Calculated properties

When a Ti4TaC5(001) slab (space group #87) (6.5-Å-thick slab) is calculated with DFT (PBEsol), the density of states within about 0.2 eV of the Fermi energy is 0.204 states/eV per atom.

When NiCo2Ga3 (space group P4/mmm) is calculated with r2SCAN meta-GGA, the density of states within about 0.2 eV of the Fermi energy is 0.449 states/eV per atom.

When WTiSiGe3 (space group C2) is calculated with HSE06 hybrid DFT, the density of states within about 0.2 eV of the Fermi energy is 0.230 states/eV per atom.

We ran EV93 on an Al2Cu4Ni(11-20) slab (space group #160) (5.3-Å-thick slab) and found that its density of states within about 0.2 eV of the Fermi energy is 0.533 states/eV per atom.

We ran OFR2 on Al2Pt4MnCr (space group #123) (remark: not the ground state) and found that its density of states within about 0.2 eV of the Fermi energy is 0.553 states/eV per atom, its spin polarization around the Fermi energy is 48.55 % and its max. atomic spin moment m_s is 3.781 μ_B.

When Ga4Ti2Lu (space group #139) (uniaxial strain ∥ [001]: +1.2%) is calculated with DFT (PBEsol), the density of states within about 0.2 eV of the Fermi energy is 0.794 states/eV per atom, the elastic strain energy is 1.122 meV atom⁻¹ and the tension-positive uniaxial stress is 1.719 GPa.

When Al3ZnHf3Si2 (space group #189) is calculated with HSE06 hybrid DFT, the density of states within about 0.2 eV of the Fermi energy is 0.420 states/eV per atom.

When a (110) film of Sr5MgIn4 (about 9 Å thick) is calculated with DFT-LDA, the density of states within about 0.2 eV of the Fermi energy is 0.910 states/eV per atom.

When tungsten mononitride (space group #194) is calculated with HSE06 hybrid DFT, the density of states within about 0.2 eV of the Fermi energy is 0.320 states/eV per atom and the average band velocity magnitude at E_F is 9.846 10⁵ m/s.

When LaNi2In (space group Pmma) is calculated with r2SCAN meta-GGA, the density of states within about 0.2 eV of the Fermi energy is 0.547 states/eV per atom.

When MoTaSe4 (space group P-6m2) (on the lattice of MoVSe4) is calculated with rVV10, the density of states within about 0.2 eV of the Fermi energy is 0.460 states/eV per atom.

We ran AM05 on AgNb2 (space group #139) and found that its density of states within about 0.2 eV of the Fermi energy is 0.714 states/eV per atom.